crystal & space group & functional & optical absorption per unit volume of a small spherical particle in water between 400 and 700 nm [μm²/μm³] & optical absorption per unit volume of a small spherical particle in water between 700 and 1350 nm [μm²/μm³] \\
\hline
AlTaMg₂B₈ & P6/mmm & r²SCAN & 21 & 7.5 \\
Ag₅Y₂ & Ibam & r²SCAN & 28 & 5.3 \\
InZr₄SiC₂ & P-6m2 & r²SCAN & 16 & 5.3 \\
ZrTiAu4 & P4/mmm & r²SCAN & 14 & 4.5 \\